DFT results

At the r2SCAN+rVV10 level, Ca2In in I4/mmm (remark: doubtful: it includes the strain energy of another functional's geometry) shows an energy relative to the P-62m phase of 46.82 meV/atom.